BaSrPb2I8 (P2/m, no. 10) by r2SCAN+rVV10 -> 5p orbital population per Ba atom (occupied states) 6.0, band center ε_5p − E_VBM of occupied Ba states -12.31 eV, 6s orbital population per Pb atom (occupied states) 2.0, band center ε_6s − E_VBM of occupied Pb states -6.78 eV, 6p orbital population per Pb atom (occupied states) 1.5, 5p orbital population per I atom (occupied states) 5.5
Fe12CoGe3 (Pm-3m) by r²SCAN -> reflectivity (450 nm) 55 %, reflectivity (550 nm) 57 %, reflectivity (633 nm) 56 %, reflectivity (650 nm) 55 %